Calculated properties

compound & symmetry & theory & result & experiment \\
\hline
Pd$_{4}$Au$_{3}$In & I4/mmm, #139 & r2SCAN meta-GGA & electron-phonon coupling strength 0.08; share of the total EPC constant due to the three lowest-frequency phonon branches 25 %; superconducting T$_{c}$ 0.00 K; T$_{c}$ (anisotropic) 0.00 K; electronic heat capacity coefficient renormalised by electron-phonon coupling 3.6 mJ/(K² mol of formula units); electronic density of states N(E$_{F}$) for both spin directions 0.18 per eV per atom & - \\
W$_{3}$Mo & Fm$\bar{3}$m, #225 & r2SCAN meta-GGA & electron-phonon coupling strength 0.29; share of the total EPC constant due to the three lowest-frequency phonon branches 25 %; superconducting T$_{c}$ 0.00 K; T$_{c}$ (anisotropic) 0.00 K; electronic heat capacity coefficient renormalised by electron-phonon coupling 4.9 mJ/(K² mol of formula units); electronic density of states N(E$_{F}$) for both spin directions 0.41 per eV per atom & - \\
YGe$_{2}$ & Cmmm, #65 & r2SCAN meta-GGA & electron-phonon coupling strength 0.60; share of the total EPC constant due to the three lowest-frequency phonon branches 35 %; superconducting T$_{c}$ 1.6 K; T$_{c}$ (anisotropic) 1.7 K; critical temperature T$_{c}$ estimated with McMillan's equation 1.8 K; Allen-Dynes superconducting critical temperature 1.9 K & YGe2 (phase not stated): superconducting temperature = 3.8 K \\
ordered Ta$_{0.5}$Nb$_{0.5}$C & P4/mmm, #123 & r2SCAN meta-GGA & electron-phonon coupling strength 0.98; share of the total EPC constant due to the three lowest-frequency phonon branches 44 %; superconducting T$_{c}$ 14 K; T$_{c}$ (anisotropic) 14 K; critical temperature T$_{c}$ estimated with McMillan's equation 15 K; Allen-Dynes superconducting critical temperature 16 K & - \\
ordered Fe$_{3}$Ge$_{0.5}$Si$_{0.5}$ & P4/mmm, #123 & DFT (PBEsol) & electron-phonon mass enhancement parameter λ of minority-spin carriers 0.77; minority-spin transport electron-phonon coupling constant 0.76 & - \\
ZrPtAl & P$\bar{6}$2m, #189 & PBEsol+SOC & electron-phonon coupling strength 0.62; share of the total EPC constant due to the three lowest-frequency phonon branches 48 %; superconducting T$_{c}$ 2.1 K; T$_{c}$ (anisotropic) 2.5 K; critical temperature T$_{c}$ estimated with McMillan's equation 2.4 K; Allen-Dynes superconducting critical temperature 2.5 K & - \\
Er$_{2}$Mg$_{3}$Ru & P4/mmm, #123 & r2SCAN meta-GGA & electron-phonon coupling strength 0.22; share of the total EPC constant due to the three lowest-frequency phonon branches 21 %; superconducting T$_{c}$ without 4f moments 0.00 K; anisotropic-gap critical temperature with the 4f electrons treated as non-magnetic 0.00 K; electronic heat capacity coefficient renormalised by electron-phonon coupling 7.0 mJ/(K² mol of formula units); electronic density of states N(E$_{F}$) for both spin directions 0.40 per eV per atom & - \\
Mn$_{3}$Al$_{5}$ & I4/mmm, #139 & DFT (PBEsol) & electron-phonon mass enhancement parameter λ of minority-spin carriers 0.24; minority-spin transport electron-phonon coupling constant 0.24 & - \\
TaW & Imma, #74 & PBEsol+SOC & electron-phonon coupling strength 0.31; share of the total EPC constant due to the three lowest-frequency phonon branches 32 %; superconducting T$_{c}$ 0.00 K; T$_{c}$ (anisotropic) 0.00 K; electronic heat capacity coefficient renormalised by electron-phonon coupling 4.2 mJ/(K² mol of formula units); electronic density of states N(E$_{F}$) for both spin directions 0.68 per eV per atom & - \\
PdIn & Pm$\bar{3}$m, #221 & r2SCAN meta-GGA & electron-phonon coupling strength 0.49; share of the total EPC constant due to the three lowest-frequency phonon branches 83 %; superconducting T$_{c}$ 0.55 K; T$_{c}$ (anisotropic) 0.82 K; critical temperature T$_{c}$ estimated with McMillan's equation 0.63 K; Allen-Dynes superconducting critical temperature 0.64 K & superconducting temperature = 0.7 K (B2) \\
Pd$_{6}$AlSe$_{2}$ & I4mm, #107 & r2SCAN meta-GGA & electron-phonon coupling strength 0.51; share of the total EPC constant due to the three lowest-frequency phonon branches 39 %; superconducting T$_{c}$ 0.70 K; T$_{c}$ (anisotropic) 0.84 K; critical temperature T$_{c}$ estimated with McMillan's equation 0.82 K; Allen-Dynes superconducting critical temperature 0.84 K & - \\
L21-Ni$_{2}$TiAl & - & r2SCAN meta-GGA & electron-phonon coupling strength 0.62; share of the total EPC constant due to the three lowest-frequency phonon branches 64 %; superconducting T$_{c}$ 2.8 K; T$_{c}$ (anisotropic) 3.1 K; critical temperature T$_{c}$ estimated with McMillan's equation 3.0 K; Allen-Dynes superconducting critical temperature 3.1 K & - \\
L12 TiIr$_{3}$ & Pm$\bar{3}$m, #221 & r2SCAN meta-GGA & electron-phonon coupling strength 0.43; share of the total EPC constant due to the three lowest-frequency phonon branches 26 %; superconducting T$_{c}$ 0.55 K; T$_{c}$ (anisotropic) 0.79 K; critical temperature T$_{c}$ estimated with McMillan's equation 0.63 K; Allen-Dynes superconducting critical temperature 0.64 K & - \\
Hf$_{5}$MnZn$_{4}$ & P4/mmm, #123 & PBEsol+SOC & electron-phonon coupling strength 0.18; share of the total EPC constant due to the three lowest-frequency phonon branches 15 %; superconducting T$_{c}$ 0.00 K; T$_{c}$ (anisotropic) 0.00 K; electronic heat capacity coefficient renormalised by electron-phonon coupling 8.2 mJ/(K² mol of formula units); electronic density of states N(E$_{F}$) for both spin directions 0.29 per eV per atom & - \\
Sc$_{3}$As$_{2}$Te & P6$_{3}$/mmc, #194 & PBEsol+SOC & electron-phonon coupling strength 0.13; share of the total EPC constant due to the three lowest-frequency phonon branches 6 %; superconducting T$_{c}$ 0.00 K; T$_{c}$ (anisotropic) 0.00 K; electronic heat capacity coefficient renormalised by electron-phonon coupling 4.6 mJ/(K² mol of formula units); electronic density of states N(E$_{F}$) for both spin directions 0.29 per eV per atom & - \\
ScZrNi2Al4 & Amm2 & r2SCAN meta-GGA & electron-phonon coupling strength 0.17; share of the total EPC constant due to the three lowest-frequency phonon branches 23 %; superconducting T$_{c}$ 0.00 K; T$_{c}$ (anisotropic) 0.00 K; electronic heat capacity coefficient renormalised by electron-phonon coupling 5.7 mJ/(K² mol of formula units); electronic density of states N(E$_{F}$) for both spin directions 0.26 per eV per atom & - \\